We ran DFT-r2SCAN on triclinic MgAl2Te3Se (space group No. 1) (remark: signs depend on the cell's orientation) and found that its SHG tensor component d11 is -2.15 pm/V, its SHG tensor component d16 is 1.39 pm/V, its SHG tensor component d12 is -1.13 pm/V and its SHG tensor component d33 is -0.85 pm/V. We ran DFT-r2SCAN on monoclinic Na4InNp3N8 (space group No. 12) and found that its net magnetic moment μ is 0.12 μ_B/atom.